Crystal  Symmetry  Method  Result
Ba4Bi3InO12  Im-3m  r2SCAN  N(EF) with SOC 0.08 per eV per atom
monoclinic Al₅AgSe₈  C2  r2SCAN  electron m* (∥ c) 0.17 m_0; electron mass parallel to the b-axis 0.35 m_0; electron effective mass along [100] 0.37 m_0